Computed values

Task: estimate the DFT (r2SCAN) result for tetragonal Ni₂PdBe₂ in P4/mmm, No. 123.
Answer: cell volume 100.4 Å³ and number of atoms in the cell 10

Task: estimate the HISS result for trigonal Sc₃Ag₂Cu in P3̄m1, No. 164.
Answer: volume of the unit cell (12 atoms) 232.4 Å³

Task: estimate the DFT (PBEsol) result for monoclinic Au₂HgSiSSe₃ in Cm, No. 8 (remark: doubtful: it relaxed to a cell whose proportions differ from the given one's by over 8%).
Answer: conventional cell volume (16 atoms) 377.9 Å³

Q: What does DFT (r2SCAN) give for TbCr4Al8 in I4/mmm?
A: The unit cell volume is 422.0 Å³, the number of formula units Z is 2 and the volume per atom is 16.23 Å³.

Task: estimate the DFT (PBE) result for Mo3Ni2 in C2/m.
Answer: volume of the unit cell 137.3 Å³ and number of atoms in the cell 10

Q: What does DFT (r2SCAN) give for tetragonal Pt₂AlO₆ in P4₂/mnm, No. 136?
A: The volume of the unit cell is 182.9 Å³, the number of formula units Z is 2 and the volume per atom is 10.16 Å³.

Q: What does r2SCAN+rVV10 give for KAu3S2 in R-3m?
A: The cell volume (hexagonal axes, Z = 3) is 519.3 Å³.

Q: What does SevenNet-l3i5 (machine-learned potential) give for monoclinic CoNi₃Si₄ in Pm, No. 6?
A: The cell volume (8 atoms) is 96.46 Å³.

Q: What does DFT (PBEsol) give for Fe3Co2Ni in P4/mmm?
A: The conventional cell volume (Z = 1) is 65.93 Å³.

Task: estimate the SevenNet-0 (machine-learned potential) result for rhombohedral Hf₃In₂ in R3̄m, No. 166.
Answer: unit cell volume (hexagonal axes, 15 atoms) 330.7 Å³

Q: What does DFT (LDA) give for B2 VRu?
A: The cell volume V is 25.62 Å³ and the number of atoms in the cell is 2.

Task: estimate the DFT (r2SCAN) result for orthorhombic MoGeSi in Cmcm, No. 63.
Answer: unit cell volume (12 atoms) 171.0 Å³

Q: What does DFT (PBEsol) give for trigonal yttrium oxide fluoride?
A: The cell volume (hexagonal axes, Z = 6) is 229.5 Å³ and the volume per atom is 12.75 Å³.

Task: estimate the r2SCAN+rVV10 result for monoclinic As₂SeS₂ in C2/m, No. 12.
Answer: volume of the unit cell 456.2 Å³ and number of formula units Z 4

Q: What does GFN1-xTB (tight binding) give for rhombohedral InGa₃As₃Sb in R3m, No. 160?
A: The unit-cell volume (hexagonal axes) is 613.4 Å³, the number of formula units Z is 3 and the volume per atom is 25.56 Å³.

Q: What does Stillinger-Weber (force field) give for Cd2HgSe3 in P3m1?
A: The cell volume V (Z = 1) is 167.0 Å³ and the volume per atom is 27.84 Å³.